{Ca6Lu6}[Al5Zr3](Al9Si3)O48:Ce phosphor was studied in ΔSCF with PBEsol, where its hν_em equals 2.640 eV.
Within ΔSCF with PBEsol, {Lu12}[Al8](Al6Ga6)O48:Ce phosphor is found to have a hν_em of 2.659 eV.